CaMg2As2 in P-3m1, temperature: 300, grain: 50 by Boltzmann equation in r2SCAN+rVV10 -> κ_l,avg (300 K, phonon BTE, r2SCAN) 7.42 W/mK, lowest directional κ_L at 300 K (r2SCAN, phonon BTE) 6.48 W/mK, anisotropy factor κ_lat(max)/κ_lat(min) at T = 300 K from the BTE with the r2SCAN meta-GGA 1.22, r2SCAN Boltzmann-equation mean phonon linewidth relative to frequency at 300 K 1.0 %, off-diagonal share of the lattice thermal conductivity at 300 K from r2SCAN Boltzmann transport 1 %, κ_ph at T = 300 K including boundary scattering in 50 nm grains (r2SCAN with a dispersion correction) 4.2 W/mK
LiSi₂As₃ in Cc, temperature: 300, grain: 50 by Boltzmann equation in r2SCAN -> κ_l,avg (300 K, phonon BTE, r2SCAN) 15.48 W/mK, lowest directional κ_L at 300 K (r2SCAN, phonon BTE) 13.56 W/mK, anisotropy factor κ_lat(max)/κ_lat(min) at T = 300 K from the BTE with the r2SCAN meta-GGA 1.28, r2SCAN Boltzmann-equation mean phonon linewidth relative to frequency at 300 K 0.5 %, off-diagonal share of the lattice thermal conductivity at 300 K from r2SCAN Boltzmann transport 1 %, r2SCAN lattice thermal conductivity at 300 K for a grain size of 50 nm 5.0 W/mK
SrLaAlO₄ (strontium lanthanum aluminate) in I4mm, temperature: 300, grain: 20 by Boltzmann equation in r2SCAN -> κ_l,avg (300 K, phonon BTE, r2SCAN) 9.20 W/mK, lowest directional κ_L at 300 K (r2SCAN, phonon BTE) 7.73 W/mK, anisotropy factor κ_lat(max)/κ_lat(min) at T = 300 K from the BTE with the r2SCAN meta-GGA 1.28, r2SCAN Boltzmann-equation mean phonon linewidth relative to frequency at 300 K 2.3 %, off-diagonal share of the lattice thermal conductivity at 300 K from r2SCAN Boltzmann transport 4 %, r2SCAN lattice thermal conductivity at 300 K for a grain size of 20 nm 3.8 W/mK [measured: SrLaAlO4 (I4/mmm): thermal conductivity = 6.1 W/(m K) (single crystal, Yb-doped laser crystal)]
CaTh₂N₂Se₂ in R-3m, temperature: 300 by Boltzmann equation in r2SCAN -> κ_l,avg (300 K, phonon BTE, r2SCAN) 10.14 W/mK, lowest directional κ_L at 300 K (r2SCAN) 5.78 W/mK, maximum-to-minimum directional phonon thermal conductivity ratio at 300 K from the r²SCAN functional 2.1, mean phonon Γ/ω (r2SCAN, 300 K) 0.8 %, off-diagonal share of the lattice thermal conductivity at 300 K from r2SCAN Boltzmann transport 1 %